Compound & Space group & Functional & Result \\
\hline
HfPdIn & P-62c & r²SCAN & energy above hull (E_hull) 0.0 meV/atom; E_coh 4.90 eV per atom; total DOS at the Fermi energy 0.36 per eV per atom; unrenormalized Sommerfeld coefficient γ0 2.55 mJ/(mol K²); density 11.63 g/cm³; formation energy per atom including spin-orbit coupling -0.610 eV per atom \\
ZrTi2InN & P4/mmm & r²SCAN & energy above hull (E_hull) 59 meV/atom; E_coh 5.44 eV per atom; total DOS at the Fermi energy 0.45 per eV per atom; unrenormalized Sommerfeld coefficient γ0 5.25 mJ/(mol K²); density 6.56 g/cm³ \\
Pd8Sn & I4/mmm & r²SCAN & energy above hull (E_hull) 1 meV/atom; E_coh 4.25 eV per atom; total DOS at the Fermi energy 0.98 per eV per atom; unrenormalized Sommerfeld coefficient γ0 20.79 mJ/(mol K²); density 11.65 g/cm³; formation energy per atom including spin-orbit coupling -0.239 eV per atom \\
CoNi15Ge4 & P4/mmm & r²SCAN & energy above hull (E_hull) 13 meV/atom; E_coh 4.69 eV per atom; total DOS at the Fermi energy 0.54 per eV per atom; unrenormalized Sommerfeld coefficient γ0 25.4 mJ/(mol K²); density 9.32 g/cm³ \\
BaAl2 & P6/mmm & r²SCAN & energy above hull (E_hull) 33 meV/atom; E_coh 3.34 eV per atom; total DOS at the Fermi energy 0.60 per eV per atom; unrenormalized Sommerfeld coefficient γ0 4.29 mJ/(mol K²); density 3.34 g/cm³ \\
FeCo5 & Cmmm & r²SCAN & energy above hull (E_hull) 59 meV/atom; E_coh 4.73 eV per atom; total DOS at the Fermi energy 0.57 per eV per atom; unrenormalized Sommerfeld coefficient γ0 8.10 mJ/(mol K²); density 8.83 g/cm³ \\
MgGaAl & F-43m & r²SCAN & energy above hull (E_hull) 15 meV/atom; E_coh 2.82 eV per atom; total DOS at the Fermi energy 0.18 per eV per atom; unrenormalized Sommerfeld coefficient γ0 1.29 mJ/(mol K²); density 3.39 g/cm³ \\
Sr2Pt3In4 & P-62m & r²SCAN & energy above hull (E_hull) 0.0 meV/atom; E_coh 4.18 eV per atom; total DOS at the Fermi energy 0.42 per eV per atom; unrenormalized Sommerfeld coefficient γ0 8.82 mJ/(mol K²); density 9.49 g/cm³; formation energy per atom including spin-orbit coupling -0.792 eV per atom \\
Cu2AlGeTe4 & I-42m & r²SCAN+rVV10 & energy above hull (E_hull) 71 meV/atom; E_coh 3.44 eV per atom; total DOS at the Fermi energy 0.33 per eV per atom; unrenormalized Sommerfeld coefficient γ0 6.24 mJ/(mol K²); density 5.49 g/cm³; formation energy per atom including spin-orbit coupling -0.170 eV per atom \\
Zr2CuN & Cmcm & r²SCAN & energy above hull (E_hull) 36 meV/atom; E_coh 6.08 eV per atom; total DOS at the Fermi energy 0.34 per eV per atom; unrenormalized Sommerfeld coefficient γ0 3.20 mJ/(mol K²); density 7.22 g/cm³ \\
AgMnS2 & Cm & r²SCAN & energy above hull (E_hull) 26 meV/atom; E_coh 3.60 eV per atom; total DOS at the Fermi energy 0.24 per eV per atom; unrenormalized Sommerfeld coefficient γ0 2.24 mJ/(mol K²); density 5.03 g/cm³ \\
CeThIr2P2 & P-3m1 & r²SCAN & energy above hull (E_hull) 0.0 meV/atom; E_coh 6.52 eV per atom; total DOS at the Fermi energy 0.62 per eV per atom; unrenormalized Sommerfeld coefficient γ0 8.76 mJ/(mol K²); density 11.51 g/cm³; formation energy per atom including spin-orbit coupling -1.370 eV per atom \\
La6Sb2AsTe3 & C2/m & r²SCAN+rVV10 & energy above hull (E_hull) 7 meV/atom; E_coh 5.24 eV per atom; total DOS at the Fermi energy 0.43 per eV per atom; unrenormalized Sommerfeld coefficient γ0 12.2 mJ/(mol K²); density 6.36 g/cm³; formation energy per atom including spin-orbit coupling -1.777 eV per atom \\
Pa2AgAl3 & P63/mmc & r²SCAN & energy above hull (E_hull) 0.0 meV/atom; E_coh 4.67 eV per atom; total DOS at the Fermi energy 0.80 per eV per atom; unrenormalized Sommerfeld coefficient γ0 11.34 mJ/(mol K²); density 9.06 g/cm³; formation energy per atom including spin-orbit coupling -0.275 eV per atom \\
MnRhCuAu & I-4m2 & r²SCAN & energy above hull (E_hull) 34 meV/atom; E_coh 4.20 eV per atom; total DOS at the Fermi energy 0.56 per eV per atom; unrenormalized Sommerfeld coefficient γ0 5.32 mJ/(mol K²); density 12.17 g/cm³; formation energy per atom including spin-orbit coupling -0.220 eV per atom \\
Pd3Au13 & Amm2 & r²SCAN & energy above hull (E_hull) 6 meV/atom; E_coh 3.61 eV per atom; total DOS at the Fermi energy 0.30 per eV per atom; unrenormalized Sommerfeld coefficient γ0 11.4 mJ/(mol K²); density 17.58 g/cm³; formation energy per atom including spin-orbit coupling -0.070 eV per atom \\